DFT results

Fe<sub>7</sub>Ga<sub>3</sub> (C2/m) by r2SCAN → unit-cell volume (20 atoms) 247.4 Å³
NaTiNSe (Pmmn) by r2SCAN+rVV10 → volume of the unit cell (8 atoms) 128.1 Å³
SrCuP (P6<sub>3</sub>/mmc) by PBEsol+D3(BJ) → unit cell volume 115.9 Å³, number of atoms in the cell 6
TlAlPAs (I4<sub>1</sub>md) by PET-MAD-S 1.6 (machine-learned potential) → volume of the conventional unit cell (Z = 4) 331.7 Å³, volume per atom 20.73 Å³